{"formula": "Rb2Sn2O3", "sg": "R-3m", "xc": "derived from G0W0 from HSE06", "E_g(G0W0) − E_g(HSE06) [eV]": 1.00}